Simulation summary

Calculations on tetragonal KNiCoF6 in P4mm with r2SCAN+U yield a unit-cell volume of 122.0 Å³ and a number of formula units Z of 1.
With HSE06, we obtain for orthorhombic La2ZnIn in Pmm2 a unit-cell volume of 116.8 Å³ and a number of formula units Z of 1.
With optB88-vdW, we obtain for Cs2HfI6 in Fm-3m a unit-cell volume of 1599 Å³, a number of atoms in the cell of 36 and a volume per atom of 44.40 Å³.
Calculations on ZnO in Pm-3m with SCAN+rVV10 yield a unit-cell volume of 18.24 Å³ and a number of atoms in the cell of 2.
With BEEF-vdW, we obtain for tetragonal NdY2O4Cl in P4/mmm a unit-cell volume (8 atoms) of 144.6 Å³.
With r2SCAN, we obtain for trigonal RuIr2 in P-3m1 a unit-cell volume (Z = 1) of 41.93 Å³.
Calculations on tetragonal SrHfPtAs2 in I-4m2 with vdW-DF2 yield a unit-cell volume (10 atoms) of 249.4 Å³ and a volume per atom of 24.94 Å³.
With GFN1-xTB (tight binding), we obtain for zinc-blende copper iodide a unit-cell volume (8 atoms) of 237.5 Å³.
Calculations on trigonal Mo2TiS2Se4 in P-3m1 with rev-vdW-DF2 yield a unit-cell volume (Z = 1) of 176.2 Å³.
Calculations on HfSSe in P3m1 with MACE-MPA-0+D3(BJ) (machine-learned potential) yield a unit-cell volume (3 atoms) of 68.22 Å³ and a volume per atom of 22.74 Å³.
Calculations on MgLu2Zn in P4/mmm with vdW-DF2 yield a unit-cell volume of 97.66 Å³ and a number of atoms in the cell of 4.
Calculations on monoclinic SnSi5Ge5C in Cm with PBEsol yield a unit-cell volume (24 atoms) of 486.4 Å³ and a volume per atom of 20.27 Å³.
With HSE06, we obtain for CaCl2-type tin dioxide a unit-cell volume of 72.31 Å³, a number of atoms in the cell of 6 and a volume per atom of 12.05 Å³.
With r2SCAN, we obtain for Y3Ag2In in P4/mmm a unit-cell volume of 148.6 Å³ and a number of formula units Z of 1.
Calculations on Au (gold) with r2SCAN yield a unit-cell volume of 71.19 Å³ and a number of atoms in the cell of 4.
With r2SCAN, we obtain for GaAl3As3P in R3m a unit-cell volume (hexagonal axes) of 533.6 Å³ and a number of formula units Z of 3.
With MACE-MPA-0 (machine-learned potential), we obtain for tetragonal GeGa2Te4 in I-4m2 a unit-cell volume of 393.7 Å³, a number of formula units Z of 2 and a volume per atom of 28.12 Å³.
With PBE, we obtain for tetrataenite (NiFe) a unit-cell volume of 22.57 Å³ and a number of atoms in the cell of 2.
With PBE, we obtain for MgCd3O4 in Cm a unit-cell volume of 252.1 Å³, a number of atoms in the cell of 16 and a volume per atom of 15.75 Å³.
Calculations on tetragonal Sr5Fe2BiO10 in I4/mmm with PBE+U yield a unit-cell volume (36 atoms) of 530.6 Å³.
With r2SCAN0, we obtain for monoclinic Sc5InN6 in P2/m a unit-cell volume of 137.4 Å³ and a number of formula units Z of 1.
With rev-vdW-DF2, we obtain for GeSb2S2Te2 in R3m a unit-cell volume (hexagonal axes, 21 atoms) of 551.5 Å³.
Calculations on trigonal Na2Pt2Ge in P-3m1 with optB86b-vdW yield a unit-cell volume of 99.45 Å³, a number of atoms in the cell of 5 and a volume per atom of 19.89 Å³.
Calculations on monoclinic PdPt2TeS5 in Cm with SCAN+rVV10 yield a unit-cell volume of 352.5 Å³ and a number of atoms in the cell of 18.